DFT results

* AuBr (P42/ncm): G₀W₀@r2SCAN theoretical band gap by G0W0 2.81 eV